Computed values

r2SCAN with HSE06 band edges gives a Ta3La electrode on a-HfSiO4 (remark: a learned potential made the glass; doubtful) a hole injection barrier of 5.059 eV.